DFT results

With r²SCAN, we obtain for V3CrAl2C2 in P3m1, #156 a unit cell volume of 93.92 Å³ and a number of formula units Z of 1.
Calculations on AlInAsSb in R3m with r²SCAN yield a unit cell volume (hexagonal axes) of 346.9 Å³, a number of atoms in the cell of 12 and a volume per atom of 28.91 Å³.